DFT results

Cl6O7 (space group C2, #5)
functional: r²SCAN+D4
cell volume (Z = 2): 507.8 Å³
volume per atom: 19.53 Å³

PtAl2 intermetallic (space group I4/mcm, #140)
functional: r2SCAN
unit cell volume (Z = 4): 192.7 Å³
volume per atom: 16.06 Å³